HSE predicts that Cd2SeTe (I-42d) (at 1 GPa) has a wavenumber of the lowest-lying optical phonon at the Brillouin zone centre (negative if imaginary) of 39.44 1/cm.

r²SCAN gives pseudobrookite ferric titanate an average iron spin moment with its induced spin polarisation included of 4.77 μ_B.

r2SCAN with HSE06 band edges predicts that a vanadium-for-Ga substitution in BaSr₂GaO₄F (I4/mcm) (remark: further charges may be stable) has a photoluminescence linewidth at 300 K for recombination of a conduction-band electron with the defect in charge state +2 of 0.77 eV.

r²SCAN gives AgGaSiS4 (I-4) (remark: signs depend on the cell's orientation) a SHG tensor component d31 of 14.3 pm/V and a SHG tensor component d14 of -13.2 pm/V.

r²SCAN predicts that Rb₂NbBr₂I₄ (C2/m) (+0.5% uniaxial strain along [100]) has a first-shell Nb bond distance (max.) of 2.830 Å.

HSE gives Ca₂TaWO₆ (P2₁/c) a highest W on-site moment magnitude within atom-centered spheres of 1.37 μ_B.

r²SCAN predicts that Sc₄IrAl (F4̄3m) has an aluminum electric field gradient (V_zz) of 1.37 ×10²¹ V/m², an EFG asymmetry parameter η at the Al site of 0.00, an Al NQCC (absolute value) of 4.86 MHz and a frequency of the uppermost Al NQR line of 1.46 MHz.

r2SCAN+rVV10 gives 1:2 ordered perovskite barium magnesium tantalate a shear elastic modulus of 94 GPa and an E of 234 GPa.